Calculated properties

DFT-r2SCAN gives triclinic Ba₃Nb₂O₂(PO₄)₄ [P1̄] an elastic constant (C44) of 21.2 GPa, an elastic constant (C55) of 25.4 GPa, an elastic constant (C66) of 35.6 GPa, an elastic constant (C14) of -7.0 GPa, an elastic constant (C15) of 9.9 GPa and an elastic constant (C16) of -15.2 GPa.
DFT-r2SCAN predicts that L12 TiPt3 [Pm-3m] has a density of 17.44 g/cm³, an energy above competing phases of -63 meV/atom, a cohesive energy of 6.35 eV/atom and a states at Fermi level of 0.25 per eV per atom.
r²SCAN+rVV10 gives alpha-BeCl₂ [Ibam] (at a temperature of 600 K) a cubic forces at classical thermal displacements percent of harmonic of 26, a four phonon percent of heat carrying phonons scattering of 41 and a tunnelling percent of conductivity of 12.
DFT-r2SCAN predicts that hexagonal LaPdPt₃B [P6/mmm] has a bulk modulus of 175 GPa.
DFT-PBEsol predicts that substitutional Ta on the Sn site in D019 Ti₃Sn (1 of 6 replaced) has a density of states within about 0.4 eV of the Fermi level of 1.202 states/eV per atom.
DFT-r2SCAN predicts that tetragonal YScAgAu [P4mm] has a permittivity at 633 nm (ε1) of -4.1 and a permittivity at 633 nm (ε2) of 7.5.
r²SCAN with spin–orbit coupling gives monoclinic Na₂Ag₂ThS₄ [C2/m] a valence spin splitting of 0.00 meV, a valence spin splitting coefficient α of 0.00 eV Å, a conduction spin splitting of 0.00 meV and a conduction spin splitting coefficient α of 0.00 eV Å.
r²SCAN+rVV10 with HSE06 band edges gives C on As's site in MgGa2SnAs4 [I-42m] a transition level above valence band (0/-1) of 0.03 eV and a transition level below conduction band (0/-1) of 1.14 eV.
DFT-HSE06 gives Sr2NiO3Cl [P4/nmm] a sizes of the largest moments within atomic spheres (Ni) of 1.12 μB and a sizes of the largest moments within atomic spheres (O) of 0.12 μB.
DFT-r2SCAN gives a neutral Pt vacancy in cubic Pt₇Cu [Fm3̄m] (lattice site 4a (0 0 0), μ_Pt at the Pt-rich limit) a formation energy of 0.9 eV.
DFT (LDA) gives BeAg2I2Br2 [Fmm2] (remark: doubtful: it includes the strain energy of another functional's geometry) a formation energy of -0.7 eV per atom.
DFT-r2SCAN gives cubic DyCu₄Au [F4̄3m] a mean Bader charge (Dy) of 1.60 e, a mean Bader charge (Cu) of -0.19 e and a mean Bader charge (Au) of -0.85 e.
DFT-r2SCAN predicts that the (1 1 1̄) monoclinic ScOF surface [P2₁/c] (F termination above O, from the bulk band edges) has a surface ionization energy of 7.2 eV.
DFT-r2SCAN gives tetragonal Mg₄PdIn₃ [P4/mmm] a shear modulus of 19.9 GPa, a Young's modulus of 53.3 GPa, a Poisson ratio of 0.34, a density of 5.46 g/cm³, a hydrostatic bulk modulus of 55.3 GPa and a universal anisotropy index of 0.70.
r²SCAN+U gives triclinic CaCuP₂O₇ [P1̄] a quadrupole coupling size (Cu) of 113 MHz and a highest NQR line (Cu) of 57.1 MHz.
DFT-HSE06 predicts that substitutional La on the Ca site in gittinsite (CaZrSi₂O₇) (remark: further charges may be stable) has a transition level above valence band (+1/0) of 5.81 eV and a transition level below conduction band (+1/0) of 0.79 eV.
DFT-r2SCAN predicts that cubic Ge₁₈Si₅ [I4̄3m] has a magnetic moment of 0.0 μB per atom.
r²SCAN+D3(BJ) gives orthorhombic RbBa₂TaO₅ [Immm] (biaxially strained by -0.8% in the (010) plane) a lowest optical phonon at the zone centre (negative if imaginary) of 62.21 cm⁻¹, a mean electronic relative permittivity of 3.886 and a long-wavelength refractive index (mean over directions) of 1.971.
PET-MAD-S 1.6 (machine-learned potential) gives rhombohedral CsBiSe₂ [R3m] a volume of 34 Å³ per atom.
PET-MAD-S 1.6 (machine-learned potential) gives tetragonal Li₂RaSiS₄ [I4̄2m] a lowest optical phonon at the zone centre (negative if imaginary) of 63.98 cm⁻¹.
DFT-r2SCAN predicts that CaAl2SiO6 [Cc] has an electron Frohlich coupling of 1.96, an electron polaron binding of 165 meV, an electron polaron mass of 0.65 m_e, a hole Frohlich coupling of 9.79 and a mean longitudinal polar phonon of 82 meV.
DFT-r2SCAN predicts that cubic Ca2Sn [Fm-3m] has an electron Frohlich coupling of 0.552, an electron polaron binding of 13 meV, an electron polaron mass of 0.47 m_e, a hole Frohlich coupling of 1.51, a hole polaron binding of 35 meV and a hole polaron mass of 4.8 m_e.
DFT-r2SCAN predicts that the (1 0 0) tetragonal Co₄InGe₆ surface [I4̄2m] (treated as non-magnetic) has a work function of 4.5 eV.
r²SCAN+rVV10 predicts that orthorhombic Ba₄GeSiS₈ [Pmc2₁] has a shear modulus of 16.8 GPa, a Young's modulus of 44.2 GPa, a Poisson ratio of 0.32, a density of 4.08 g/cm³, a hydrostatic bulk modulus of 38.9 GPa and a universal anisotropy index of 1.1.